Simulation summary

Bi8Ti4O21 (C2) by r²SCAN -> P<sub>s</sub> 56.7 μC/cm², upper-bound estimate of the polarization reversal barrier E<sub>b</sub> 30.4 meV per atom, polar well depth ΔE per atom (upper bound) 30.4 meV per atom, upper limit of the intrinsic coercive field 9.9 MV/cm, energy of the nonpolar reference structure relative to the polar phase 30.4 meV per atom
rhombohedral BBO (R3c) by r²SCAN -> P<sub>s</sub> 3.1 μC/cm², upper-bound estimate of the polarization reversal barrier E<sub>b</sub> 22.8 meV per atom, polar well depth ΔE per atom (upper bound) 12.4 meV per atom, upper limit of the intrinsic coercive field 358 MV/cm, energy of the nonpolar reference structure relative to the polar phase 12.4 meV per atom